First-principles data

tetragonal CoNi<sub>8</sub> in I4/mmm, tetragonal was studied in EAM (force field), where its unit cell volume equals 196.7 Å³, its number of formula units Z equals 2 and its volume per atom equals 10.93 Å³.
orthorhombic ZrPdAgAu in Pmn2<sub>1</sub>, orthorhombic was studied in DFT-r2SCAN, where its unit-cell volume (Z = 2) equals 139.6 Å³ and its volume per atom equals 17.45 Å³.
Within DFT-r2SCAN, YMgPO2N2 in Pnma is found to have a unit cell volume of 341.0 Å³, a number of formula units Z of 4 and a volume per atom of 12.18 Å³.
tetragonal ZnGa<sub>4</sub> in P-42<sub>1</sub>c, tetragonal was studied in DFT-r2SCAN, where its conventional cell volume (10 atoms) equals 178.5 Å³ and its volume per atom equals 17.85 Å³.